Simulation summary

When the indium sulfide In2S3 (space group Cmc21, #36) is calculated with r2SCAN + spin-orbit coupling, the valence spin splitting is 10 meV and the conduction spin splitting is 0.00 meV.